DFT results

1. NaInSb$_2$ (P$\bar{4}$2$_1$m, no. 113), temperature: 600, bands: hse06, carriers: holes, doping: 19: strained cells' levels (r²SCAN, without spin-orbit coupling) hole deformation potential 0.4 eV